r2SCAN+rVV10 predicts that Zr2BN [R-3m, rhombohedral] has a V/N of 12.9 A^3/atom. DFT-PBEsol gives TiWRuAg [P4mm] a bulk elastic modulus of 183 GPa. RPBE gives AlGa2 [Fm-3m] a speed of sound (longitudinal, polycrystalline) of 3.345 km s⁻¹, a v_t (polycrystal) of 0.675 km s⁻¹ and a Debye temperature Θ_D from the average sound velocity of 83.49 K. DFT (r2SCAN) gives GdFe4Si4 [P4/nmm, tetragonal] a largest atom-resolved magnetic moment of 7.07 μB, a spontaneous magnetization of 0.90 T, an absolute DOS spin polarization at E_F of 42 % and a min(E_non-FM) − E_FM of 15 meV per magnetic atom. DFT-PBEsol gives SnGeO4 [I41/a, tetragonal] a V/N of 10.4 A^3/atom. DFT-PBE predicts that Er4Rh7In6 [Im-3m, cubic] (remark: 4f moments left out) has a net magnetization of 0.00 Bohr magnetons per atom. SCAN predicts that a neutral Zr vacancy (site 1 of 2) in ZrTiN2 [Cmmm] (32-atom cell) has a mean density of states in a window of roughly ±0.4 eV centred on E_F of 0.361 states/eV per atom. DFT (r2SCAN) gives KCu2AuF8 [C2/m, monoclinic] a density of 5.22 g/cm3, an energy relative to the most stable decomposition products of 53 meV atom⁻¹ and a cohesive energy per atom of 3.44 eV/atom. DFT (r2SCAN) gives Cs2BaBr4 [I-42d, tetragonal] a net magnetization of 0.00 Bohr magnetons per atom. DFT (r2SCAN) gives rock salt MgO a density of 3.60 g/cm3 and a cohesive energy per atom of 5.25 eV/atom. In experiments on it, the density is 3583 kg/m³, or 3.583 g/cm³ (periclase) and the cohesive energy is 5.1879 eV per atom (cubic, 0 K). DFT (r2SCAN) gives ScInN2 [R3m, rhombohedral] (remark: doubtful: it includes the strain energy of another functional's geometry) an E_f of -0.99 eV/atom. DFT-PBE gives Li4CaTe3 [R-3m, rhombohedral] a V/N of 25.4 A^3/atom.